K2Nb3Se6 (Amm2, No. 38); r2SCAN+rVV10; unit-cell volume: 1064 Å³; number of atoms in the cell: 44; volume per atom: 24.18 Å³
LiTiCu4 (F-43m, No. 216); BEEF-vdW; unit cell volume (Z = 4): 331.1 Å³
K2Mo3O10 (C2/c); HSE06+D3; unit cell volume: 944.4 Å³; number of atoms in the cell: 60; volume per atom: 15.74 Å³
Pr2Y2BBr5 (C2/m, No. 12); r2SCAN+rVV10; cell volume (Z = 2): 583.8 Å³; volume per atom: 29.19 Å³